* Ba$_{4}$Bi$_{3}$SiO$_{12}$ (R$\bar{3}$, rhombohedral), wavelength: 555, thickness: 200: r²SCAN redness a* 15, yellowness b* 2, chroma C* 15, share of sunlight that a flat surface absorbs 78 %, transmittance of daylight through a film 200 nm thick 4 %, width of the hyperbolic range of photon energy 0.00 eV